First-principles data

Calculations on the (311) face of MgZnSb4 [F222] with r2SCAN meta-GGA (remark: may be polar) yield a surface energy of 0.41 J/m^2.

With r2SCAN meta-GGA, we obtain for the (011) face of Cu2CdZn3Ga2S8 [P1] a surface energy of 0.39 J/m^2.

With r2SCAN meta-GGA, we obtain for the (111) surface of RbReO4 [Pbcn] a surface energy of 0.15 J/m^2.

With r2SCAN meta-GGA, we obtain for the (0001) face of CaHgSn [P6_3mc] a surface energy of 0.72 J/m^2.

With r2SCAN meta-GGA, we obtain for the (20-1) face of Fe8In2Sn [C2/m] a surface energy of 1.32 J/m^2.

With DFT-LDA, we obtain for the (110) face of NbV4W5 [P4/mmm] (4.4 Å thin film) (remark: doubtful: it includes the strain energy of another functional's geometry) a surface energy of 3.43 J/m^2.

Calculations on the (30-2) face of Sc2Zr3Ge4 [P2_1/c] with r2SCAN meta-GGA yield a surface energy of 1.59 J/m^2.

With r2SCAN meta-GGA, we obtain for the (110) face of TlTa3O8F2 [Cmmm] (remark: may be polar) a surface energy of 1.06 J/m^2.